MgZn$_2$S$_3$ (P3m1, #156), at 0.5 GPa; HSE06; calculated E$_{gap}$ 3.60 eV
Na$_2$BeF$_4$ (P2$_1$/c, #14); r²SCAN; mean Bader charge on sodium atoms 0.91 e; mean Bader charge on beryllium atoms 1.78 e; mean Bader charge on fluorine atoms -0.90 e